With PET-OMat-S (machine-learned potential), we obtain for K2Na4MnCl8 in I4/mmm a unit cell volume of 830.9 Å³ and a number of formula units Z of 2.
Calculations on In2SeS in P2/m with LDA (remark: doubtful: it relaxed to a cell whose proportions differ from the given one's by over 8%) yield a unit cell volume of 186.8 Å³, a number of formula units Z of 2 and a volume per atom of 23.35 Å³.
With r²SCAN, we obtain for trigonal Pu₂ScBa₃O₉ in P3̄m1, trigonal a unit cell volume (Z = 1) of 236.2 Å³.
With r²SCAN, we obtain for rhombohedral Bi₂Sn₂Ba in R3̄m, rhombohedral a cell volume (hexagonal axes, 15 atoms) of 549.1 Å³.